ZnSe (P63/mmc); optB88-vdW; volume of the conventional unit cell (4 atoms): 80.01 Å³; volume per atom: 20.00 Å³
AsC2Hf4Sb (P-6m2); PET-MAD-S 1.6 (machine-learned potential); volume of the conventional unit cell: 131.5 Å³; number of formula units Z: 1; volume per atom: 16.44 Å³
Cs2STe2 (Cc); r2SCAN+rVV10; volume of the conventional unit cell: 806.2 Å³; number of formula units Z: 4
fcc ruthenium; vdW-DF2; volume of the conventional unit cell (4 atoms): 60.07 Å³
GdCd4O(BO3)3 (Cm); PBE; volume of the conventional unit cell: 448.2 Å³; number of formula units Z: 2
N5SrTaTiZn2 (Cc); HSE06; volume of the conventional unit cell: 586.4 Å³; number of atoms in the cell: 40
zinc aluminate spinel; SCAN+rVV10; volume of the conventional unit cell (56 atoms): 522.9 Å³
NaYO2 (R-3m); PET-OMat-S (machine-learned potential); volume of the conventional unit cell (hexagonal axes, 12 atoms): 169.7 Å³